DFT results

| formula | symmetry | case | theory | H2O adsorption energy (r2SCAN) [eV] | NH3 adsorption energy (r2SCAN) [eV] | r2SCAN adsorption energy difference (H2O minus NH3) [eV] |
|---|---|---|---|---|---|---|
| RuSi2 | C2/m, No. 12 | (10-1)-oriented surface, slab: large | r²SCAN | -0.84 | -1.41 | 0.57 |
| Cu6Ge | R-3m | - | r²SCAN | -0.35 | -0.67 | 0.322 |